Calculated properties

Task: estimate the DFT-r2SCAN result for ordered Sb1.5PAs1.5Ga [Cm] (remark: doubtful: it relaxed to a cell whose proportions differ from the given one's by over 8%).
Answer: harmonic average of the effective mass of holes over crystal directions 0.382 m_e

Q: What does TASK give for SrYLuF8 [C2] (remark: doubtful)?
A: The harmonic average of the effective mass of holes over crystal directions is 4.916 m_e.

Q: What does r²SCAN+D3(BJ) give for C3H3BrN2O3 [P21/m] (remark: doubtful)?
A: The harmonic average of the effective mass of holes over crystal directions is 2.803 m_e.

Q: What does optB88-vdW give for COS [R3m] (under 4.5 GPa pressure)?
A: The harmonic average of the effective mass of holes over crystal directions is 2.485 m_e.

Task: estimate the DFT-PBEsol result for SnPbGe4Si10 [Amm2] (+0.75% isotropic strain within the (010) plane) (remark: doubtful: the gap is so narrow that the bands may be inverted).
Answer: harmonic average of the effective mass of holes over crystal directions 0.139 m_e

Q: What does DFT (LDA) give for MgBi2O4 [C2/m] (under 6 GPa pressure)?
A: The harmonic average of the effective mass of holes over crystal directions is 0.795 m_e.

Task: estimate the DFT-PBEsol result for Li4Nb4SO7 [Cm] (+2.25% isotropic strain within the (001) plane).
Answer: harmonic average of the effective mass of holes over crystal directions 0.704 m_e, energy relative to the unstrained structure 8.953 meV/atom and half-trace of the in-plane stress tensor (compression negative) 6.323 GPa

Task: estimate the TASK result for MgCd3Te4 [R3m].
Answer: harmonic average of the effective mass of holes over crystal directions 0.343 m_e